First-principles data

C6H10Cl4N4Pd [P-1]
functional: r2SCAN+D3(BJ)
volume of the unit cell (25 atoms): 306.5 Å³
volume per atom: 12.26 Å³

W2SiC [Pmm2]
functional: PET-MAD-S 1.6 (machine-learned potential)
volume of the unit cell: 52.09 Å³
number of atoms in the cell: 4

UYS2 [R-3m]
functional: DFT-r2SCAN
volume of the unit cell (hexagonal axes, Z = 3): 258.5 Å³

Ca2Ba2CTe2 [I4/mmm]
functional: r2SCAN+rVV10
volume of the unit cell: 446.9 Å³
number of formula units Z: 2

Pb4SnS5 [C2/m]
functional: DFT-HSE06
volume of the unit cell (Z = 2): 523.7 Å³

AlNaS2 [P-3m1]
functional: vdW-DF-C09
volume of the unit cell (4 atoms): 72.32 Å³

Al4InPAs4 [Cm]
functional: DFT-r2SCAN
volume of the unit cell: 467.4 Å³
number of atoms in the cell: 20

Ca3RuCu2 [Pnma]
functional: DFT-r2SCAN
volume of the unit cell: 571.0 Å³
number of formula units Z: 4